Computed values

Q: What does r2SCAN give for rutile titanium dioxide?
A: The conventional cell volume (Z = 2) is 62.40 Å³.

Task: estimate the PBE result for CsCl-type LiAu (Pm-3m).
Answer: conventional cell volume (Z = 1) 30.86 Å³ and volume per atom 15.43 Å³

Task: estimate the PBEsol result for Ag3NbSeTe3 (R3m).
Answer: cell volume (hexagonal axes, 24 atoms) 726.2 Å³

Task: estimate the HSE06 result for Nb2Co2GaP (I-42d).
Answer: cell volume (24 atoms) 345.3 Å³ and volume per atom 14.39 Å³

Task: estimate the r2SCAN result for Na4Cr3UO14 (P-1).
Answer: volume of the unit cell 632.7 Å³ and number of atoms in the cell 44

Q: What does SevenNet-0 (machine-learned potential) give for HfZrCSi (P4/mmm)?
A: The volume of the unit cell is 66.63 Å³ and the number of formula units Z is 1.

Q: What does PBE give for NiAl4 (R-3m)?
A: The cell volume (hexagonal axes, 15 atoms) is 224.1 Å³.

Task: estimate the r2SCAN result for Zr3C (Immm).
Answer: unit cell volume (8 atoms) 154.6 Å³ and volume per atom 19.32 Å³